First-principles data

We ran ΔSCF with PBEsol on Ce:{Y9Sr3}[Al6Mg2](Si5Al4Ga3)O48 and found that its emitted photon energy is 2.379 eV.